First-principles data

B3LYP-D3(BJ) predicts that MeOBCl2 at a temperature of 100 °C has a saddle energy on oxide of 0.39 eV and a reaction energy on oxide of -0.62 eV.